| compound | symmetry | case | functional | scattering efficiency of the strongest Raman line between 700 and 1400 cm⁻¹ [10⁻⁹ per cm and steradian] | scattering efficiency of all the Raman lines between 700 and 1400 cm⁻¹, longitudinal ones aside [10⁻⁹ per cm and steradian] | share of the strongest Raman line between 700 and 1400 cm⁻¹ in the spectrum's area [%] | highest vibration at Γ, without the longitudinal shift [cm⁻¹] |
|---|---|---|---|---|---|---|---|
| TiNbO5H | #62 | window: 700 1400 | r2SCAN | 448.8 | 903.1 | 14 | 3077 |